Calculated properties

With r²SCAN+rVV10 with HSE06 band edges, we obtain for Fm-3m Xe (110) on top of I-42d AgInSe₂ (110) a ΔEv (film relative to the substrate) of -2.46 eV and a ΔEc (film relative to the substrate) of 3.63 eV.
Calculations on the cesium lithium mercury selenide CsLiHgSe₂ (#119) with r²SCAN+SOC yield a SO split-off energy of 0.30 eV, a hole-band spin splitting of 0.00 meV, a VB spin-splitting coefficient α of 0.07 eV Å and a spin splitting of the conduction band of 0.00 meV.
Calculations on the tin vanadium iodide Sn₂VI₆ (#12) with r²SCAN+U+rVV10 shifted to the HSE06 gap yield a computed absorption edge offset above Eg of 0.30 eV, an energy at which direct absorption first reaches 10 per micrometre of 3.12 eV, an α_dir(589 nm) of 0.00 per μm and an ideal solar conversion efficiency of a 0.5 micron thick PV cell without phonon-assisted absorption of 10.1 %.
With DFT-r2SCAN, we obtain for SrPd₃Ga₄ intermetallic (#123) a volume of 19.2 A^3/atom.
With DFT-r2SCAN, we obtain for CuAu-I GaAlAs₂ (at T = 300 K) a cubic-to-harmonic force ratio in percent at classical thermal displacements of 15, a four-phonon percentage of the total scattering rate of heat-carrying phonons of 10 and a coherence contribution to lattice thermal conductivity in percent of 0.00.
With DFT-HSE06, we obtain for W on Sb's site in wurtzite-derived Mg2SbN3 (Cmc21) (remark: further charges may be stable) a trap level Et − Ev (0/+) of 2.66 eV and a trap depth Ec − Et (0/+) of 0.04 eV.
With DFT-r2SCAN, we obtain for yttrium oxytungstate (Y₂WO₆) (#13) (at T = 600 K) an upper cut-off frequency enclosing 50% of the integrated spectral thermal conductivity κ(ω) for 100 nm grains of 66 cm-1 and an upper cut-off frequency enclosing 90% of the integrated spectral thermal conductivity κ(ω) for 100 nm grains of 270 cm-1.
Calculations on the barium calcium iridium oxide Ba₄CaIr₃O₁₂ (#12) with DFT-HSE06 yield a computed bandgap of 0.17 eV.
With DFT-r2SCAN, we obtain for Sr2RhPt3Ge4 (P-4m2) a closest Pt–Ge contact distance of 2.53 Å, a closest Rh–Ge contact distance of 2.53 Å and a closest Sr–Pt contact distance of 3.30 Å.
Calculations on the titanium niobium nitride Ti₃NbN (#12) with DFT-r2SCAN yield an electronic DOS at the Fermi energy of 0.96 per eV per atom.
With DFT-r2SCAN, we obtain for Y₄Rh₃Ga intermetallic (#25) (remark: metallic, and in good metals electrons carry most of the heat) a Pugh's ratio B/G of 3.43, a longitudinal acoustic velocity of 4.20 km/s, a transverse elastic wave velocity vt of 1.93 km/s, a Debye-averaged speed of sound of 2.17 km/s, a Debye temperature (ΘD) of 231 K and a κph,min of 0.57 W/mK.
Calculations on Ba2MnAlTe5 (Cmc21) with r²SCAN+rVV10 yield a computed bandgap of 0.00 eV.
Calculations on La4ReSi5O18 (P1) with DFT-r2SCAN yield a computed bandgap of 1.59 eV.
Calculations on the lutetium tin oxide Lu₂SnO (#129) with SevenNet-0 (machine-learned potential) yield an E_f of -1.87 eV atom⁻¹.
Calculations on the lanthanum nickel copper boride La₂Ni₄CuB₄ (#12) with DFT-r2SCAN yield a bare intraband plasma frequency ħω_p of 2.36 eV, an unscreened plasma energy (minimum over polarisation directions) of 2.06 eV, a lowest-energy plasmon of 14.59 eV, a solar absorptance at zero transmittance of 48 %, a T_lum (film thickness 10 nm) of 26 % and a width of the energy range where the principal components of Re ε differ in sign of 0.00 eV.
With DFT-r2SCAN, we obtain for the yttrium niobium oxide Y₁₁Nb₃O₂₄ (#1) an elastic modulus c11 of 280 GPa, an elastic modulus c12 of 102 GPa, an elastic modulus c13 of 96.6 GPa, an elastic modulus c22 of 277 GPa, an elastic modulus c23 of 105 GPa and an elastic modulus c33 of 247 GPa.